formula; space group; theory; result
Nd3MnGaS7; #173; r²SCAN; "n-type DOS effective mass 3.7 mₑ; effective density of states for electrons at T = 300 K 1.8e+20 cm^-3; E(next same-spin CB) − E(lowest CB) 0.01 eV; effective hole mass 2.4 mₑ; hole density-of-states effective mass 4.0 mₑ; N_V (300 K) 2e+20 cm^-3"
BaCu2InSe4; #121; r²SCAN+rVV10; "reflectance at a wavelength of 450 nm 31 %; reflectance at a wavelength of 550 nm 26 %; reflectance at a wavelength of 633 nm 28 %; reflectance at a wavelength of 650 nm 27 %"